Simulation summary

According to HSEsol, PbCu16Be7SnSi7Te32 in P-42m has a net moment of 0.00 μB/formula unit. According to r2SCAN+rVV10, PbAgF6 in P-1 has a net moment of 0.00 μB/formula unit. According to r2SCAN, Ba3Sn3Bi4 in Pm has a total spin moment per formula unit of 0.00 μB. According to PBE, Ni2TiHfSi2 in Pmn21 has a total magnetic moment of 0.00 μB per formula unit. At the r2SCAN+rVV10 level, KBa4P3 in I4/mcm shows a total spin moment of 0.00 μB per formula unit. According to r2SCAN+U, WMo7P16O56 in P-1 (remark: the magnetic order is undecided) has a total magnetic moment of 8.0 μB per formula unit. According to r2SCAN, Fe2Mn3Ni4Si3O16 in R3m has a total magnetization of 13.00 μB per formula unit. At the optB88-vdW level, CuNi7 in Fm-3m shows a net magnetic moment of 3.79 μB per formula unit. According to r2SCAN+rVV10, CrBi3As in C2/m has a total magnetic moment of 0.01 μB/formula unit. At the HSE06 level, SnCa2S3 in P21/c shows a magnetic moment of 0.00 μB/formula unit. At the r2SCAN level, Ga16Co15 in Fm-3m shows a net moment of 0.57 μB/formula unit. At the r2SCAN level, Ag2WMg in P4/nmm shows a total spin moment of 0.00 μB/formula unit. According to rev-vdW-DF2, Bi3AsTe6 in R3m has a total magnetic moment of 0.00 μB per formula unit. At the r2SCAN+rVV10 level, Cu2LaTl3Se4 in C2/m shows a magnetic moment of 0.00 μB per formula unit. According to r2SCAN, CdMg2Se3 in Cc has a total spin moment of 0.00 μB per formula unit. At the HSE06 level, Ba3Er4O9 in R3 (remark: 4f moments left out) shows a total spin moment per formula unit of 0.00 μB. According to r2SCAN, Ir2NaB2 in I4/mmm has a magnetic moment of 0.00 μB/formula unit. At the r2SCAN level, Ti3Li5S8 in R-3m (remark: the magnetic order is undecided) shows a magnetic moment per formula unit of 1.00 μB. At the r2SCANh level, Ag14CuIn6Ga7O28 in P-3 shows a total magnetic moment per formula unit of 0.00 μB. At the r2SCAN level, γ-FeLiO2 in I41/amd shows a total spin moment of 0.00 μB per formula unit. According to r2SCAN, CaK2SiO4 in Pca21 has a total spin moment of 0.00 μB per formula unit. According to r2SCAN, RhSc3B2 in Pmmm (remark: the magnetic order is undecided) has a total magnetic moment of 0.00 μB per formula unit. At the r2SCAN level, FeMnB in C2/c shows a magnetic moment of 0.00 μB/formula unit. At the r2SCAN+rVV10 level, Pu2UTl2Se6 in C2/m shows a total magnetic moment per formula unit of 12.00 μB.